Compound & Space group & Case & experimental value & Theory & Result \\
\hline
Sc$_{6}$TeO$_{12}$ & #148 & - & - & r2SCAN, harmonic & ratio of upper to lower edge energy of the lowest-energy phonon gap with the r2SCAN meta-GGA (taken as 1 if gapless) 1.02; E$_{ZPE}$ (r2SCAN) 71.9 meV/atom; S$_{vib}$(298 K, r2SCAN) 310 J/(mol K) \\
Sn$_{3}$Rb$_{2}$O$_{7}$ & #62 & element: Rb & - & r2SCAN, harmonic & ratio of upper to lower edge energy of the lowest-energy phonon gap with the r2SCAN meta-GGA (taken as 1 if gapless) 1.06; E$_{ZPE}$ (r2SCAN) 59.6 meV/atom; S$_{vib}$(298 K, r2SCAN) 268 J/(mol K); centroid of the Rb-projected phonon DOS calculated with r2SCAN 106 cm-1; r²SCAN average force constant of rubidium 65 N/m; r2SCAN rms vibrational amplitude of Rb per Cartesian direction at 0 K 0.0459 Å \\
Mg$_{9}$Sr$_{8}$Na$_{7}$ & #164 & - & - & r2SCAN, harmonic & ratio of upper to lower edge energy of the lowest-energy phonon gap with the r2SCAN meta-GGA (taken as 1 if gapless) 1; E$_{ZPE}$ (r2SCAN) 21.2 meV/atom; S$_{vib}$(298 K, r2SCAN) 1015 J/(mol K) \\
Mg$_{2}$GeO$_{4}$ (magnesium orthogermanate) & #164 & - & - & r2SCAN, harmonic & ratio of upper to lower edge energy of the lowest-energy phonon gap with the r2SCAN meta-GGA (taken as 1 if gapless) 1.11; E$_{ZPE}$ (r2SCAN) 75.5 meV/atom; S$_{vib}$(298 K, r2SCAN) 109.9 J/(mol K) \\
rock-salt sodium fluoride (NaF) & #225 & - & standard entropy 51.3 J/(mol K) (villiaumite) & r2SCAN, harmonic & ratio of upper to lower edge energy of the lowest-energy phonon gap with the r2SCAN meta-GGA (taken as 1 if gapless) 1; E$_{ZPE}$ (r2SCAN) 43.2 meV/atom; S$_{vib}$(298 K, r2SCAN) 49.2 J/(mol K) \\
Zr$_{3}$HfMgY$_{2}$Li$_{2}$N$_{8}$ & #156 & - & - & r2SCAN, harmonic & ratio of upper to lower edge energy of the lowest-energy phonon gap with the r2SCAN meta-GGA (taken as 1 if gapless) 1; E$_{ZPE}$ (r2SCAN) 66.8 meV/atom; S$_{vib}$(298 K, r2SCAN) 299 J/(mol K) \\
Ga$_{3}$K & #119 & element: K & - & r2SCAN, harmonic & ratio of upper to lower edge energy of the lowest-energy phonon gap with the r2SCAN meta-GGA (taken as 1 if gapless) 1.11; E$_{ZPE}$ (r2SCAN) 24.1 meV/atom; S$_{vib}$(298 K, r2SCAN) 159.6 J/(mol K); centroid of the K-projected phonon DOS calculated with r2SCAN 98 cm-1; r²SCAN average force constant of potassium 24 N/m \\
TiSrTeO$_{6}$ & #163 & - & - & r2SCAN, harmonic & ratio of upper to lower edge energy of the lowest-energy phonon gap with the r2SCAN meta-GGA (taken as 1 if gapless) 1.1; E$_{ZPE}$ (r2SCAN) 70.6 meV/atom; S$_{vib}$(298 K, r2SCAN) 171.9 J/(mol K) \\
Sc$_{7}$GeS$_{5}$ & #63 & - & - & r2SCAN, harmonic & ratio of upper to lower edge energy of the lowest-energy phonon gap with the r2SCAN meta-GGA (taken as 1 if gapless) 1.09; E$_{ZPE}$ (r2SCAN) 40.8 meV/atom; S$_{vib}$(298 K, r2SCAN) 352 J/(mol K) \\
ZnSr$_{2}$Ge$_{2}$O$_{7}$ melilite & - & - & - & r2SCAN, harmonic & ratio of upper to lower edge energy of the lowest-energy phonon gap with the r2SCAN meta-GGA (taken as 1 if gapless) 1.05; E$_{ZPE}$ (r2SCAN) 63.8 meV/atom; S$_{vib}$(298 K, r2SCAN) 276 J/(mol K) \\
hcp elemental gadolinium (Gd) & - & - & standard entropy 68.07 J/(mol K) (298 K) & r2SCAN, harmonic & ratio of upper to lower edge energy of the lowest-energy phonon gap with the r2SCAN meta-GGA (taken as 1 if gapless) 1; E$_{ZPE}$ (r2SCAN) 14.7 meV/atom; S$_{vib}$(298 K, r2SCAN) 50.2 J/(mol K) \\
MoTi$_{4}$C$_{4}$N & #194 & - & - & r2SCAN, harmonic & ratio of upper to lower edge energy of the lowest-energy phonon gap with the r2SCAN meta-GGA (taken as 1 if gapless) 1.1; E$_{ZPE}$ (r2SCAN) 80.8 meV/atom; S$_{vib}$(298 K, r2SCAN) 136 J/(mol K) \\